Calculated properties

- HfTiVN3 (space group P-3m1): DFT-r2SCAN density of states within about 0.4 eV of the Fermi level 0.533 states/eV per atom
- CsMoFeP$_2$ (space group I$\bar{4}$m2, no. 119), (100) slab, d$_{slab}$ = 3.9 Å: DFT-PBE (remark: doubtful) mean distance to the nearest neighbour 2.526 Å, distance between the film's outermost nuclei 4.019 Å, shortest distance between two atoms 2.245 Å